First-principles data

With r2SCAN+rVV10 with HSE06 band edges, we obtain for a H interstitial in cubic Hg3 Mg1 S4 (P-43m) (in the growth that favours it most) an E_form at the VBM (q = +1) of -0.05 eV and an E_form at the VBM (q = 0) of 1.31 eV. Calculations on hexagonal Na1 Nb1 S2 (P-6m2) (-2% biaxial strain in the (0001) plane) with DFT-PBEsol yield a m_h* (harmonic average over directions) of 0.701 mₑ, a ΔE vs. the undeformed cell of 9.248 meV atom⁻¹ and an avg. in-plane stress (+ = tension) of -4.328 GPa. With DFT-r2SCAN, we obtain for Ti5NiZn4 (P4/mmm) a B_0 of 120 GPa. With rVV10, we obtain for hexagonal S2 Se2 V1 Zr1 (P-6m2) (on the lattice of MoVS2Se2) a magnetic moment per atom of 0.1 μ_B/atom. Calculations on monoclinic Cs1 Hg1 Si1 Te3 (C2/m) with r2SCAN+rVV10 yield an average partial charge on cesium by Bader partitioning of 0.78 e, an average partial charge on mercury by Bader partitioning of 0.14 e, an average partial charge on silicon by Bader partitioning of 0.75 e and an average partial charge on tellurium by Bader partitioning of -0.56 e. With DFT-r2SCAN, we obtain for triclinic Ca4 Hf1 N4 (P-1) a density of 4.34 g/cm³, an energy above the lowest-energy combination of other phases of -16 meV atom⁻¹ and an atomisation energy per atom of 5.11 eV atom⁻¹. With DFT-r2SCAN, we obtain for hexagonal Bi1 Hf1 Mg14 (P-6m2) an ε_2 at 3 eV excluding the intraband (Drude) term of 8.1 and an ε_2 at 5 eV excluding the intraband (Drude) term of 1.8. With r2SCAN+U+rVV10, we obtain for triclinic Br4 K1 Mn1 (P-1) an average partial charge on potassium by Bader partitioning of 0.86 e, an average partial charge on manganese by Bader partitioning of 1.43 e and an average partial charge on bromine by Bader partitioning of -0.57 e.